* TlNi2S3 in P-3m1: DFT-r2SCAN nearest neighbours (Ni–S) 2.20 Å, nearest neighbours (Tl–Ni) 2.98 Å
* YMg₂Pd₉ in P4/mmm: DFT-r2SCAN nearest neighbours (Mg–Pd) 2.76 Å, nearest neighbours (Pd–Pd) 2.76 Å, nearest neighbours (Y–Pd) 2.84 Å